First-principles data

Calculations on KI2 [C2/m, no. 12] with HSE06 yield a calculated smallest direct gap of 2.892 eV. With r2SCAN+D3(BJ), we obtain for TePCl [P3m1, no. 156] an elastic constant C13 of 17.10 GPa, an elastic constant C33 of 41.20 GPa, an elastic constant C44 of 15.39 GPa and a Poisson's ratio (Hill average) of 0.239. Calculations on ordered Zn0.6Hg0.4Se0.2Te0.8 [R3m, no. 160] with Stillinger-Weber (force field) yield an elastic constant C44 of 17.25 GPa, a Poisson's ratio (Hill average) of 0.340, a longitudinal speed of sound in a polycrystal of 3.282 km/s, a transverse speed of sound in a polycrystal of 1.618 km/s and an elastic Debye temperature of 175.8 K. With r2SCAN, we obtain for AmLi2N2 [P-3m1, no. 164] a volume of 11.5 Å³ per atom.